Calculated properties

- YNiHgGe2 [I-4m2], +2.25% biaxial strain in the (001) plane: PBEsol+DMFT Sommerfeld parameter γ 3.770 mJ/(mol K²)
- Pt7Ni2 [P-31m], at 2.5 GPa: PBEsol+DMFT Sommerfeld parameter γ 59.481 mJ/(mol K²)
- TbFe2B2 [I4/mmm]: PBEsol+DMFT Sommerfeld parameter γ 23.235 mJ/(mol K²)
- NiCu₃In₂ [P-3m1], ε_biax = +1.2% in the (10-10) plane: PBEsol+DMFT Sommerfeld parameter γ 4.884 mJ/(mol K²)
- Cu₂TeSe₆ [P-31m], with the lattice vectors of Pd₂TeSe₆: PBEsol+DMFT Sommerfeld parameter γ 12.447 mJ/(mol K²)
- Nb₂W [C2/m]: PBEsol+DMFT Sommerfeld parameter γ 7.359 mJ/(mol K²)
- SrRuFeB₂ [I-4m2]: PBEsol+DMFT Sommerfeld parameter γ 37.430 mJ/(mol K²)
- CaNiPN, (100) slab, thickness: approx. 7 Å, indexing: ordered cell: PBEsol+DMFT Sommerfeld parameter γ 3.192 mJ/(mol K²)